Calculated properties

## GdMn4Fe2Sn6 [Cmm2]
PBE+U results
unit-cell volume (26 atoms): 467.0 Å³

## CaNd<sub>8</sub>S<sub>9</sub>F<sub>8</sub> [P4/nmm]
DFT-r2SCAN results
unit cell volume: 957.3 Å³
number of formula units Z: 2

## Mg2Sc2S3Te2 [P-3m1]
r2SCAN+D3(BJ) results
unit cell volume: 231.7 Å³
number of formula units Z: 1

## Li<sub>2</sub>SrSe<sub>2</sub> [P-3m1]
DFT-PBEsol results
unit cell volume (5 atoms): 112.9 Å³

## Ta<sub>2</sub>PtAl<sub>3</sub> [R-3m]
DFT-r2SCAN results
unit cell volume (hexagonal axes, 18 atoms): 277.9 Å³

## ScMoC2 [P63/mmc]
DFT-PBEsol results
cell volume: 86.64 Å³
number of formula units Z: 2

## rhodochrosite (MnCO₃)
r2SCAN+D3 results
remark: D3 may have made this false
unit cell volume (hexagonal axes): 303.9 Å³
number of atoms in the cell: 30

## Fe<sub>2</sub>NiPd [P4/nmm]
PET-OMat-S (machine-learned potential) results
unit cell volume: 100.2 Å³
number of atoms in the cell: 8

## Li2Pd3P [R-3m]
DFT-r2SCAN results
unit cell volume (hexagonal axes, Z = 3): 272.7 Å³

## Cu2InGaTe4 [I-4]
r2SCAN+D3(BJ) results
unit cell volume (16 atoms): 479.3 Å³

## PbSiGe4 [Cc]
PET-OMat-S (machine-learned potential) results
volume of the unit cell: 621.6 Å³
number of atoms in the cell: 24
volume per atom: 25.90 Å³

## Mn<sub>2</sub>CoSnC [C2/m]
DFT-r2SCAN results
unit cell volume: 128.5 Å³
number of atoms in the cell: 10